Simulation summary

Q: What does r²SCAN+rVV10 give for Cs2K2Ba5O7 in P-3m1?
A: The bulk modulus is 29 GPa.

Task: estimate the r²SCAN+rVV10 result for CaZrSe3 in P63/mmc.
Answer: maximum ρλ over the transport axes 272 ×10⁻¹⁶ Ω m²

Task: estimate the DFT-r2SCAN result for CaReO4 in Pbcn.
Answer: convex hull distance ΔE_hull 0.0 meV/atom, cohesive energy Ec 5.85 eV per atom, mass density 5.93 g/cc and formation energy per atom including spin-orbit coupling -2.347 eV per atom

Q: What does MEAM (force field) give for MnCo7 in No. 225?
A: The average volume per atom is 11.1 A^3/atom.

Task: estimate the PET-MAD-S 1.6 (machine-learned potential) result for BeZn5Se2Te4 in No. 156.
Answer: enthalpy of formation -0.63 eV per atom

Task: estimate the r²SCAN+rVV10 result for InTe3 in No. 63.
Answer: interband ε2 at 3 eV 13 and interband ε2 at 5 eV 4.3

Q: What does DFT-HSE06 give for Rb4LiH5 in No. 166 (remark: without LO-TO splitting)?
A: The highest-frequency Γ mode without LO–TO splitting is 807 1/cm.

Task: estimate the HSE06+SOC result for the InGaAs (In content 93.75%)–InAlAs (In content 81.25%) heterointerface on InAs(001).
Answer: electron barrier from In0.9375Ga0.0625As into In0.8125Al0.1875As 0.246 eV, hole barrier from In0.9375Ga0.0625As into In0.8125Al0.1875As 0.0661 eV, calculated energy gap of In0.9375Ga0.0625As 0.277 eV and calculated energy gap of In0.8125Al0.1875As 0.589 eV

Q: What does DFT-PBEsol give for elpasolite K2LiAlH6 (under 1.5 GPa) (remark: without LO-TO splitting)?
A: The highest-frequency Γ mode without LO–TO splitting is 1517 1/cm.

Task: estimate the DFT-HSE06 result for ZnVTeO6 in No. 15.
Answer: calculated VBM–CBM gap 2.75 eV

Task: estimate the DFT-HSE06 result for ZrRhGa in P-6m2.
Answer: calculated VBM–CBM gap 0.00 eV

Task: estimate the r²SCAN+rVV10 result for PtSeTe on HfS2 (remark: unreliable, as it has next to no gap).
Answer: interface binding energy 14.4 meV/Å^2, d_int 3.54 Å and interface dipole -0.193 eV